First-principles data

Ni3GaBi (P-6m2); DFT (PBE); conventional cell volume (5 atoms) 78.26 Å³
SrRh₂H₇ (I4/mmm); r2SCAN meta-GGA; conventional cell volume (20 atoms) 202.8 Å³
SiO₂ (C2/c); non-SCC DFTB (tight binding); conventional cell volume 333.6 Å³; number of formula units Z 8
Ga₂GeSiSe₂ (R3m); r2SCAN+rVV10; unit-cell volume (hexagonal axes, 18 atoms) 424.4 Å³; volume per atom 23.58 Å³
Ba₂Y₂Sn₂O (I4/mmm); DFT (PBEsol); unit-cell volume 409.7 Å³; number of formula units Z 2
YNi₄B (P6/mmm); SevenNet-l3i5 (machine-learned potential); cell volume V 149.2 Å³; number of atoms in the cell 12
AuPSe₄ (P1̄); HSE06+D3(BJ); unit cell volume 320.1 Å³; number of formula units Z 2
CsCdP (I41/acd); r2SCAN+rVV10; unit-cell volume (Z = 16) 1621 Å³
Ga5Al3As2Sb6 (Pm); PET-OMat-S+D3(BJ) (machine-learned potential); cell volume (16 atoms) 438.2 Å³
LaNiSi₂ (Cmcm); DFT (PBEsol); cell volume 280.1 Å³; number of formula units Z 4
RbScS₂ (R3̄m); r2SCAN meta-GGA; unit cell volume (hexagonal axes) 292.2 Å³; number of atoms in the cell 12; volume per atom 24.35 Å³
Co₂TiO₄ (Cmmm); r2SCAN+U+rVV10; unit-cell volume (14 atoms) 151.3 Å³; volume per atom 10.81 Å³
HgGaPaCl₆ (P3̄1c); r2SCAN+rVV10; cell volume (18 atoms) 615.1 Å³
beta-Ge₃N₄ (P6₃/m); r2SCAN meta-GGA; unit cell volume (Z = 2) 173.1 Å³
BeInPO4 (Pna21); r2SCAN+rVV10; unit cell volume 350.8 Å³; number of formula units Z 4
cubic CsPbBr₃; PBE+D3(BJ); unit-cell volume 211.0 Å³; number of formula units Z 1